Simulation summary

Compound & Symmetry & System & Method & Remark & Result \\
\hline
platinum silicide (100)/Cu₂CdGeTe₄(001) stack & - & - & r²SCAN+rVV10 & - & smallest cross-interface atomic separation 2.44 Å; interfacial dipole 0.474 eV \\
TaRuNi₄ & F-43m, No. 216 & - & r²SCAN & doubtful & lowest zone-centre optic mode frequency (negative when imaginary) 115.0 cm-1 \\
CaAgF4 & I4/mcm & - & r²SCAN and HSE06 & - & frequency of the strongest IR mode 298 cm-1; maximum IR mode intensity 517 km/mol; summed IR intensity ΣI_IR 1535 km/mol; highest polar LO phonon frequency 504 cm-1 \\
CuCrW₂O₈ & C2/c, No. 15 & - & r²SCAN+U & - & AFM–PM transition temperature T_N 7.0 K; T_MFA 11 K; Weiss temperature 2.8 K; magnon bandwidth 2.6 meV; maximum magnon velocity v_max 0.82 km/s; minimum spin-wave velocity 0.16 km/s \\
CdCr₂Se₃S & Imm2, No. 44 & - & r²SCAN & - & E_hull 8 meV per atom; atomization energy per atom 3.53 eV per atom; density 5.30 g/cm3 \\
CeAl & Cmcm, No. 63 & - & r²SCAN & - & average Bader volume of Ce 24.8 Å3; average Bader volume of Al 25.2 Å3 \\
Ba₂Cu₂P₂Te₂O₁₃ & C2/c, No. 15 & T = 300 K & r²SCAN & - & third-order force as a percentage of the second-order force for classical thermal displacements 15; percent of heat-carrying phonon scattering due to four-phonon processes 19; tunnelling contribution as a percentage of thermal conductivity 38 \\
Os3RuSe8 & R-3 & - & PBEsol & - & polycrystalline longitudinal elastic wave velocity v_l 5.608 km/s; v_t (polycrystal) 3.289 km/s; Debye characteristic temperature from elastic data 418.5 K \\
CaRhIn₄(101) slab & Pmma, No. 51 & top layer a half-occupied layer of In, then Ca & r²SCAN & - & outward displacement of the outermost In atoms relative to the slab centre -0.03 Å \\
La5Sc4Ag4 & I4/m & - & r²SCAN & - & magnetic moment 0.2 μB/atom \\
Yb₂O₃ & Ia-3, No. 206 & - & r²SCAN & - & stiffness coefficient c11 234 GPa; stiffness coefficient c12 116 GPa; stiffness coefficient c44 76.6 GPa \\
CoIrSi & Pnma, No. 62 & - & r²SCAN + spin-orbit coupling & - & spin contribution to the magnetization 0.44 T \\
NaBH₄ & P4₂/nmc, No. 137 & interstitial copper atom & r²SCAN with HSE06 band edges & further charges may be stable & number of singly occupied orbitals in the +3 charge state 0.00; number of singly occupied orbitals in the +2 charge state 1; number of singly occupied orbitals in the +1 charge state 0.00; number of singly occupied orbitals in the -1 charge state 0.00 \\
Cr₇Al₂ & P-3m1, No. 164 & - & r²SCAN & without LO-TO splitting & highest Γ-point phonon frequency 409 cm-1 \\
Li₈Pb₃ & R-3m, No. 166 & - & HSE06 + spin-orbit coupling & - & intrinsic a-axis thermopower at 900 K 8 uV/K; S_c (undoped, 300 K) -6 uV/K; S_c (undoped, 600 K) -9 uV/K; S_c (undoped, 900 K) -10 uV/K \\
Rb2NaAl3F12 & R-3m & - & r²SCAN & - & distance between the nearest aluminum and fluorine atoms 1.76 Å; distance between the nearest sodium and fluorine atoms 2.29 Å; distance between the nearest rubidium and fluorine atoms 2.85 Å \\
Tl2InUTe4 & P2/m & - & r²SCAN+rVV10 & - & PDOS(E_F) of thallium 6s orbitals per eV per atom of Tl 0.017; PDOS(E_F) of thallium 6p orbitals per eV per atom of Tl 0.10; PDOS(E_F) of indium 5s orbitals per eV per atom of In 0.41; PDOS(E_F) of indium 5p orbitals per eV per atom of In 0.018; PDOS(E_F) of uranium 6d orbitals per eV per atom of U 0.37; PDOS(E_F) of uranium 5f orbitals per eV per atom of U 0.66 \\
Ba₂ZnIn₃ & Cm, No. 8 & - & r²SCAN & - & reflectivity at 450 nm 58 %; reflectivity at 550 nm 56 %; reflectivity at 633 nm 55 %; reflectivity at 650 nm 55 % \\
Ta2VO6 & P42/mnm & Lu substituting for Ta, 1 in 8 & r²SCAN & not the ground state & lattice parameter along the a axis 4.752 Å; c-axis lattice parameter 9.221 Å; average distance from the impurity site to the 6 nearest atoms 2.170 Å; change in average atomic volume 0.377 % \\
Si₃As₄ & P-43m, No. 215 & - & r²SCAN+rVV10 & - & magnetic moment 0.0 μB/atom \\
zirconium monosilicide/silicon(100), with segregated Ca & - & - & r²SCAN with HSE06 band edges & this method failed its lab check & n-type Schottky barrier height 0.35 eV; p-type Schottky barrier height 0.76 eV \\
a-Si₃₆.₃Al₁.₉O₃₄.₆N₂₇.₂ & - & - & r²SCAN+rVV10 & a learned potential made the glass; this method failed its lab check; its conductivities tend to be low & k_AF (T = 600 K) 1.36 W/m·K \\
LaPtIn₃ & I4mm, No. 107 & - & r²SCAN & - & distance between the nearest platinum and indium atoms 2.60 Å; distance between the nearest lanthanum and indium atoms 3.46 Å \\
C₁₈H₂₀B₂F₆MnN₁₂Sb & P-1, No. 2 & - & r²SCAN+rVV10 & - & main component V_zz of the EFG tensor at Mn -13.4 ×10²¹ V/m²; EFG asymmetry parameter η at the Mn site 0.09; magnitude of C_Q(Mn) 107 MHz; highest pure quadrupole resonance frequency of manganese 31.9 MHz; main component V_zz of the EFG tensor at Sb 0.44 ×10²¹ V/m²; EFG asymmetry parameter η at the Sb site 0.93 \\